Calculated properties

[r²SCAN] PbSnO3 (R-3): bulk modulus B0 = 36 GPa